First-principles data

With r2SCAN, we obtain for a Na interstitial (Na_i) in melt-quenched amorphous O0.625Al0.25Si0.125 (mean over sites) (remark: the same calculation in HSE06 failed its lab check; a learned potential made the glass) a trap level Et − Ev (0/+) of 4.36 eV. Calculations on interstitial Cs in Cs2Rb3Br5 (C2/m) with DD-RSH-CAM yield a trap level Et − Ev (0/+) of 7.20 eV and a trap depth Ec − Et (0/+) of 0.21 eV. With HSE06, we obtain for a Po vacancy defect (VPo) in LaHPo (P-6m2, no. 187) (remark: further charges may be stable) a trap level Et − Ev (+/2+) of 1.05 eV, a trap depth Ec − Et (+/2+) of 1.18 eV, a trap level Et − Ev (0/+) of 1.78 eV and a trap depth Ec − Et (0/+) of 0.45 eV. With r2SCAN with HSE06 band edges, we obtain for a Ti-on-Sm antisite (TiSm) in Sm2Ti2O5S2 (I4/mmm, no. 139) (remark: further charges may be stable; 4f levels left out) a trap level Et − Ev (0/+) of 1.56 eV. Calculations on F on O's site in LaAsO4 (I41/a) with HSE06 yield a trap level Et − Ev (-/+) of 3.50 eV and a trap depth Ec − Et (-/+) of 2.77 eV. With DD-RSH-CAM, we obtain for I on Te's site in RhGeTe (Pbca) (remark: further charges may be stable) a trap level Et − Ev (0/+) of 0.50 eV and a trap depth Ec − Et (0/+) of 0.00 eV. With PBE0, we obtain for the C-Cu pair (C_Si–Cu_i) in low quartz (SiO2) (remark: C_Si–Cu_i can rearrange into a lower defect) a trap level Et − Ev (+/2+) of 2.25 eV and a trap level Et − Ev (0/+) of 5.32 eV. With r2SCAN+rVV10 with HSE06 band edges, we obtain for F substituting for O (FO) in Bi(HSeO3)(SeO3) (Cc, no. 9) (site 4a at 0.22 0.33 0.62) (remark: further charges may be stable) a trap level Et − Ev (-/+) of 2.58 eV and a trap depth Ec − Et (-/+) of 2.30 eV. With r2SCAN, we obtain for Co substituting for Zr (CoZr) in melt-quenched amorphous O0.6667Zr0.3333 (mean over sites) (remark: the same calculation in HSE06 failed its lab check; a learned potential made the glass) a trap level Et − Ev (0/+) of 0.38 eV, a trap level Et − Ev (-/0) of 0.96 eV, a trap level Et − Ev (2-/-) of 1.88 eV, a trap level Et − Ev (3-/2-) of 3.83 eV and a trap level Et − Ev (-/+) of 0.67 eV. With r2SCAN with HSE06 band edges, we obtain for an Y interstitial (Y_i) in B1 YN (remark: further charges may be stable) a trap level Et − Ev (2+/3+) of 1.09 eV, a trap depth Ec − Et (2+/3+) of 0.01 eV, a trap level Et − Ev (+/2+) of 1.09 eV, a trap depth Ec − Et (+/2+) of 0.00 eV, a trap level Et − Ev (0/+) of 1.10 eV and a trap depth Ec − Et (0/+) of 0.00 eV. With DD-RSH-CAM, we obtain for O vacancy in C6H7NO2S (Pc) (site 2a at 0.67 0.15 0.26) a trap level Et − Ev (0/+) of 0.55 eV and a trap depth Ec − Et (0/+) of 6.04 eV. Calculations on the Sc-W pair (ScHf–WHf) in HfZrO4 (Pc, no. 7) (an ordered alloy) with HSE06 yield a trap level Et − Ev (2-/-) of 4.82 eV and a trap depth Ec − Et (2-/-) of 0.76 eV.